Q: What does CHGNet 0.3.0+D3(BJ) (machine-learned potential) give for hafnium diselenide (HfSe2) (Pa-3, #205)?
A: The unit cell volume (Z = 4) is 279.5 Å³.

Q: What does rev-vdW-DF2 give for InScH2F2 (R3m, #160)?
A: The unit cell volume (hexagonal axes) is 282.2 Å³ and the number of atoms in the cell is 18.

Task: estimate the r2SCAN+rVV10 result for PuIn3Sc2Te6 (C2/m, #12).
Answer: cell volume V (Z = 2) 757.2 Å³

Task: estimate the r2SCAN result for Al5Ni2RhCo2 (P4mm, #99) (remark: doubtful).
Answer: unit cell volume (10 atoms) 120.3 Å³

Task: estimate the r2SCAN result for InHf3N4 (Pm-3m, #221).
Answer: unit cell volume (Z = 1) 95.49 Å³

Q: What does HSE06 give for Mg4Ag4Bi3Sb (I4mm)?
A: The volume of the conventional unit cell (24 atoms) is 560.2 Å³ and the volume per atom is 23.34 Å³.

Task: estimate the PET-MAD-S 1.6 (machine-learned potential) result for Ra2Si (Fm-3m, #225).
Answer: unit-cell volume 534.3 Å³, number of atoms in the cell 12 and volume per atom 44.53 Å³

Q: What does BEEF-vdW give for BeSnSeTe (P6_3mc, #186)?
A: The volume of the unit cell is 233.0 Å³ and the number of atoms in the cell is 8.